formula, symmetry, functional, result
PaTcP, P63/mmc, r²SCAN+rVV10, density 11.09 g/cm³; energy above competing phases 127 meV/atom; cohesive energy 6.52 eV/atom; states at Fermi level 1.13 per eV per atom
hexagonal WC, -, AM05, density of states within about 0.2 eV of the Fermi level 0.146 states/eV per atom